SrCaTiO₄ (P4/nmm), compare: mixture
functional: PBEsol
volume calculated with the PBEsol functional: 12.80 Å3/atom
energy of formation ΔEf (GGA-PBEsol): -3.152 eV/atom

Hf₄Zr₁₆O₃₇S (P1), compare: mixture
functional: PBEsol
volume calculated with the PBEsol functional: 12.21 Å3/atom
energy of formation ΔEf (GGA-PBEsol): -3.352 eV/atom